Computed values

PdSi on Si(001) by r²SCAN with HSE06 band edges (remark: this method failed a lab check: a barrier's change on adding atoms) → electron barrier 0.624 eV, hole barrier 0.495 eV